DFT results

Q: What does r2SCAN give for AlCeH2Ir (space group P6_3/mmc)?
A: The plasma energy is 2.89 eV, the Fermi-surface rms average of vF is 3.30 ×10⁵ m/s, the product of resistivity and mean free path is 20.8 ×10⁻¹⁶ Ω m², the smallest principal plasma frequency is 2.50 eV, the maximum plasma energy ħω_p is 3.06 eV and the ρ0λ along the best axis is 18.8 ×10⁻¹⁶ Ω m².

Task: estimate the r2SCAN result for Ag 3d in monoclinic AgS2Sb (space group C2/c) (reference: silver, in space group 225).
Answer: binding energy with respect to the top of the valence band 367.38 eV, core-level shift (CLS) -0.92 eV, core-level binding energy shift due to initial-state effects -1.78 eV and relaxation contribution to the binding energy shift 0.86 eV